| formula | space group | system | functional | remark | result |
|---|---|---|---|---|---|
| Sr5V3O12Cl | P63/m | - | r2SCAN | - | E_hull 0.0 meV/atom; cohesive energy per atom 5.92 eV/atom; calculated density 4.12 g/cm^3 |
| Fm-3m NaI(110) on P-6c2 BaTiSi3O9(0001) | - | - | r2SCAN+rVV10 | - | ideal work of separation 0.677 J/m²; minimum distance across the interface d_min 2.17 Å; interface dipole -0.319 eV |
| CsNa2Bi | Pmmn | - | HSE06 | - | mean atomic volume 41 A^3/atom |
| Ti2FePt9 | P4/mmm | - | r2SCAN | - | ρλ along the worst axis 28.0 ×10⁻¹⁶ Ω m² |
| AgInAt4 | I-4 | - | LDA | - | mean atomic volume 41 A^3/atom |
| TlAgPb2Cl6 | R3 | - | HSE06 | - | calculated direct gap E_g^dir 4.22 eV; calculated E_g (with SOC) 3.16 eV; calculated direct gap E_g,dir with spin-orbit coupling included 3.21 eV |
| hexagonal WC | P-6m2 | holes | r2SCAN + SOC | The undoped crystal's own electrons and holes change the coefficient by 10 μV/K or more up to 10²¹ per cm³ at 300 K, up to 10²¹ at 600 K and up to 10²¹ at 900 K, and the second set's often at heavier doping and lower temperature too. Those values hang on the overlap, and on giving electrons and holes the same relaxation time. r2SCAN can close a real gap. HSE06 gives these bands no gap | S (900 K, doping 1e+18 cm⁻³) 30 uV/K; S (900 K, doping 1e+19 cm⁻³) 30 uV/K; S (900 K, doping 1e+20 cm⁻³) 30 uV/K; S (900 K, doping 1e+21 cm⁻³) 35 uV/K |
| V3CoRh6 | P21/m | - | r2SCAN | - | principal component of the electric field gradient at the cobalt site 0.77 ×10²¹ V/m²; η_Q(Co) 0.35; modulus of the cobalt nuclear quadrupole coupling e²Qq/h 7.84 MHz; highest Co NQR frequency 1.66 MHz |
| Sr3Pd4Bi4 | Immm | - | r2SCAN+rVV10 | - | calculated density 8.50 g/cm^3 |
| P4mm PbTiO3(100) on P-4m2 InGaAs2(100) [zincblende (110)] | - | - | r2SCAN+rVV10 with HSE06 band edges | - | barrier height for holes going from PbTiO3 to InGaAs2 -1.45 eV; barrier height for electrons going from InGaAs2 to PbTiO3 0.843 eV |
| β-lithium arsenate | - | 300 K | r2SCAN | - | lattice thermal conductivity κ_L 16 W m⁻¹ K⁻¹; k_L (no isotope scattering) 16 W m⁻¹ K⁻¹; κ_ph with boundary scattering for 100 nm grains 9.5 W m⁻¹ K⁻¹; lattice thermal diffusivity (D_lat) 5.6 mm²/s; volumetric heat capacity at constant volume 2.78 MJ/(m³ K); heat-capacity-weighted anharmonic linewidth (% of frequency) 1.1 |
| a-SiO2–Li2O (94.7 mol% SiO2, 5.3 mol% Li2O) | - | - | r2SCAN+rVV10 | a learned potential made the glass | Cahill–Pohl κ_min at 300 K 1.0 W m⁻¹ K⁻¹; Cahill–Pohl κ_min(T → ∞) 1.2 W m⁻¹ K⁻¹; longitudinal acoustic velocity 5.64 km/s; transverse sound speed c_T 3.50 km/s |
| W2CoB2 | Immm | - | PBEsol + SOC | - | bulk resistivity at room temperature 20 micro-ohm cm |
| bcc W(110) deposited on cubic La2Hf2O7(110) | - | - | r2SCAN+rVV10 | - | minimum distance across the interface d_min 1.88 Å; interface dipole 2.03 eV |
| La6Se5 | C2/m | - | r2SCAN+rVV10 | - | mean Bader charge on lanthanum atoms 1.31 e; mean Bader charge on selenium atoms -1.57 e |
| Ag3ZnFe3F14 | R-3m | - | HSE06 | - | calculated direct gap E_g^dir 1.35 eV |